Simulation summary

1. Ba-Tl compound Ba6Tl5 [Immm, no. 71]: r²SCAN sizes of spin moments (with spin-orbit coupling, Tl) 0.34 μB, net spin moment (with spin-orbit coupling) 1.06 μB per formula unit
2. Ca-Y-Au compound Ca2Y2Au3 [R-3m, no. 166]: r²SCAN interband ε2 (3 eV) 3.1, interband ε2 (5 eV) 5.4
3. Y2MgPt4Ge3 [P-4m2]: r²SCAN electrons per atom (filled shells, Ge 4p) 3.1, band centre from the Fermi level (filled shells, Ge 4p) -3.96 eV
4. Sc3Cu4Ge2Si2 [Immm, no. 71]: r²SCAN interband ε2 (3 eV) 18, interband ε2 (5 eV) 9.8
5. Al3Ga3NP3As2 [Pm, no. 6]: GGA-PBEsol volume 19.2 Å³ per atom
6. Cu2Ti3O7 [P-1]: r²SCAN shear modulus 47 GPa, Young's modulus 126 GPa
7. NaNpTaO6 (sodium neptunium tantalum oxide) [P-31c, no. 163]: r²SCAN distance to the next valence band of its spin 0.00 eV, distance to the valence top of the other spin 0.73 eV
8. In2SiS5 [P1]: HSE calculated band gap 2.94 eV
9. Mg-Ir-Sn compound Mg2Ir2Sn [Immm, no. 71]: r²SCAN states at Fermi level with spin-orbit coupling 0.45 per eV per atom
10. CdCl2 (cadmium chloride) [R-3m, no. 166], 2D sheet, 1 layer: rev-vdW-DF2 cleavage energy 0.19 J/m²
11. Bi2Al4O9 (bismuth aluminum oxide) [Pbam, no. 55], Sn substitutional on Bi: HSE transition level above valence band (+1/0) 1.47 eV, transition level below conduction band (+1/0) 2.63 eV, transition level above valence band (0/-1) 2.16 eV, transition level below conduction band (0/-1) 1.94 eV
12. Sc-Mg-Ru compound Sc2MgRu [P4/mmm, no. 123]: r²SCAN width of hyperbolic range 0.00 eV, mean interband ε2 from 800 to 2500 nm 38